Computed values

AgCu (space group P4/mmm, no. 123) was studied in r2SCAN, where its unit-cell volume (Z = 1) equals 28.89 Å³.

PrVO3 (space group Pm-3m, no. 221) was studied in PBEsol, where its unit-cell volume (Z = 1) equals 55.08 Å³.

In3BP4 (space group Amm2, no. 38) was studied in PBEsol, where its unit-cell volume equals 344.7 Å³ and its number of atoms in the cell equals 16.

Within HSE06, Mn6NiBi2 (space group P-62m, no. 189) is found to have a unit-cell volume of 180.0 Å³, a number of formula units Z of 1 and a volume per atom of 20.00 Å³.

Sr2CaIn3Bi6 (space group C2/m, no. 12) was studied in HSE06, where its unit-cell volume equals 735.9 Å³ and its number of atoms in the cell equals 24.

CdCr2Se3S (space group Imm2) was studied in r2SCAN, where its unit-cell volume equals 608.7 Å³ and its number of formula units Z equals 4.

TbMoSi (space group Pmmn) was studied in PBEsol, where its unit-cell volume equals 113.3 Å³, its number of atoms in the cell equals 6 and its volume per atom equals 18.89 Å³.

Within r2SCAN, Li3PS4 (space group I-42m) is found to have a unit-cell volume (16 atoms) of 312.8 Å³ and a volume per atom of 19.55 Å³.

Ti2Si3C3Sn2 (space group R3m, no. 160) was studied in PBE, where its unit-cell volume (hexagonal axes, Z = 3) equals 475.8 Å³.

tin ditelluride (space group P21/c, no. 14) was studied in LDA, where its unit-cell volume (12 atoms) equals 407.0 Å³ and its volume per atom equals 33.91 Å³.

Within r2SCAN, Zr4InAl (space group P-6m2, no. 187) is found to have a unit-cell volume of 129.0 Å³ and a number of formula units Z of 1.

zinc fluorogermanate (space group R-3, no. 148) was studied in r2SCAN, where its unit-cell volume (hexagonal axes, 24 atoms) equals 282.7 Å³.

Ru3PtZn (space group C2/c, no. 15) was studied in PET-OMAD-S (machine-learned potential), where its unit-cell volume (20 atoms) equals 272.0 Å³ and its volume per atom equals 13.60 Å³.

Within rev-vdW-DF2, WSeTe (space group P3m1, no. 156) is found to have a unit-cell volume of 207.9 Å³, a number of atoms in the cell of 9 and a volume per atom of 23.10 Å³.

Within r2SCAN, CuGaI4 (space group I-4, no. 82) is found to have a unit-cell volume (Z = 2) of 454.3 Å³.

BaSn (space group Cmcm, no. 63) was studied in PET-OMat-S (machine-learned potential), where its unit-cell volume equals 326.4 Å³ and its number of atoms in the cell equals 8.

Within GFN1-xTB (tight binding), GaAlP2 (space group P-4m2) is found to have a unit-cell volume of 87.70 Å³ and a number of formula units Z of 1.

MgGeSe2 (space group P-3m1, no. 164) was studied in vdW-DF3-opt2, where its unit-cell volume (Z = 1) equals 87.18 Å³.

EuPb (space group P4/mmm, no. 123) was studied in r²SCAN+rVV10, where its unit-cell volume equals 60.86 Å³ and its number of atoms in the cell equals 2.

Within PBE, rock-salt HfN (space group Fm-3m) is found to have a unit-cell volume (Z = 4) of 92.08 Å³.

Within PBEsol, Zr8Cu2FeNi (space group P422, no. 89) is found to have a unit-cell volume (12 atoms) of 216.0 Å³.

Ga4As2BiP (space group I-4) was studied in SOGGA, where its unit-cell volume (Z = 2) equals 378.0 Å³ and its volume per atom equals 23.63 Å³.

Within r2SCAN, stannite-type Cu2HgSnS4 is found to have a unit-cell volume (16 atoms) of 341.4 Å³.

Cu2ZnIn2Se5 (space group Cm, no. 8) was studied in r2SCAN, where its unit-cell volume equals 484.4 Å³ and its number of formula units Z equals 2.

PdCu2Sn2 (space group P-6m2, no. 187) was studied in r2SCAN, where its unit-cell volume (Z = 1) equals 89.92 Å³.

Cu3TiTe4 (space group P-43m) was studied in r²SCAN+rVV10, where its unit-cell volume (8 atoms) equals 201.4 Å³.

MgZnSiO4 (space group Cmc21, no. 36) was studied in r²SCAN+D4, where its unit-cell volume (Z = 4) equals 244.8 Å³.

AgCu3Al2 (space group P3m1, no. 156) was studied in r2SCAN, where its unit-cell volume equals 82.45 Å³ and its number of atoms in the cell equals 6.

PuTa4S8 (space group C2/m, no. 12) was studied in r2SCAN, where its unit-cell volume (26 atoms) equals 553.3 Å³.

Within r2SCAN, ZnCd2F2Br4 (space group I4/mmm, no. 139) is found to have a unit-cell volume of 537.5 Å³ and a number of formula units Z of 2.

Within PBE0, EuCdGeS4 (space group Ama2) is found to have a unit-cell volume of 689.9 Å³ and a number of atoms in the cell of 28.

ScPt6Bi (space group P4/mmm, no. 123) was studied in BEEF-vdW, where its unit-cell volume equals 139.4 Å³ and its number of formula units Z equals 1.